| Formula | Symmetry | System | Theory | Cleavage energy [J/m²] |
|---|---|---|---|---|
| C | R-3m | free-standing 2D crystal, number of layers: 1 | LDA | 0.50 |
| alpha-PtO2 | P-3m1 | sheet, 3 layers | vdW-DF-C09 | 0.65 |